Computed values

Formula  Symmetry  Method  Thin-film extinction coefficient (k) at λ = 365 nm  Real part of the film's complex refractive index at 365 nm
As1 La1 N1 Ni2  Cmcm, no. 63  r2SCAN, with independent particles  1.73  2.14
Pr1 Tl2  Cmmm, no. 65  r2SCAN, with independent particles  2.75  1.82
LiNb2O5  P1  r2SCAN with the gap of HSE06, with independent particles  0.27  2.29